Q: What does r2SCAN+rVV10 give for orthorhombic AgSr₂Te₃ [Cmcm]?
A: The cell volume (Z = 4) is 790.6 Å³ and the volume per atom is 32.94 Å³.

Task: estimate the rMS-RPBEl result for rhombohedral CrB₃ [R3̄m].
Answer: cell volume (hexagonal axes, 24 atoms) 179.2 Å³

Task: estimate the HSE06 result for tetragonal SnMg₂GeP₄ [I4̄].
Answer: cell volume (16 atoms) 375.4 Å³

Q: What does rVV10 give for monoclinic C₃BrN [P2₁/m] (remark: doubtful: it relaxed to a cell whose proportions differ from the given one's by over 8%)?
A: The cell volume (10 atoms) is 181.2 Å³.